Calculated properties

PET-OMat-S (machine-learned potential) run on CoNi2Au6Ga6 (R3) finished: bulk modulus = 103 GPa
HSE06 run on PbSnO4 (Pbcn) finished: computed band gap = 0.90 eV
PET-OMat-S (machine-learned potential) run on ScHfZnSn (P4mm) finished: lowest optical phonon at the zone centre (negative if imaginary) = 75.26 cm⁻¹
r2SCAN run on Ta2Nb2AsN3 (Pmm2), -0.8% biaxial strain parallel to (001) finished: lowest optical phonon at the zone centre (negative if imaginary) = 82.48 cm⁻¹
HSE06+D3 run on Hf2TiS4Se2 (C2/m) finished: mean spacing of the layers = 6.093 Å
HSE06 + SOC run on delafossite AgInO2 (R-3m), positive charge carriers (holes) finished: highest power factor over relaxation time (300 K) = 46 ×10¹⁰ W/(m K² s), highest power factor over relaxation time (600 K) = 80 ×10¹⁰ W/(m K² s), highest power factor over relaxation time (900 K) = 100 ×10¹⁰ W/(m K² s)
MS1 run on MgZr3C (Pm-3m) finished: volume = 19.4 Å³/atom
r2SCAN run on ScHfAl2 (Cmmm) finished: Neel temperature = 149 K, mean field temperature = 210 K, Curie Weiss temperature = 113 K, magnon bandwidth = 345 meV
HSE06 + SOC run on CdZn2O3 (Cc), positive charge carriers (holes) finished: Seebeck coefficient at 300 K (doping 1e+18 per cm³) = 661 μV/K, Seebeck coefficient at 300 K (doping 1e+19 per cm³) = 464 μV/K, Seebeck coefficient at 300 K (doping 1e+20 per cm³) = 274 μV/K, Seebeck coefficient at 300 K (doping 1e+21 per cm³) = 107 μV/K
r2SCAN run on MgPd2 (Pnma) finished: plasma energy = 4.7 eV, root mean square Fermi speed = 0.79 ×10⁶ m/s, coupling weighted logarithmic mean phonon energy = 14 meV, coupling weighted root mean square phonon energy = 18 meV, lambda times mean square phonon energy = 28 meV², phonon energy below which half of lambda lies = 14 meV
r2SCAN run on CaSbO2Br (P21/m) finished: electron effective mass = 1.00 m_e
r2SCAN run on LiPaCS (R-3m) finished: mean Bader charge (Li) = 0.88 e, mean Bader charge (Pa) = 2.24 e, mean Bader charge (C) = -1.64 e, mean Bader charge (S) = -1.47 e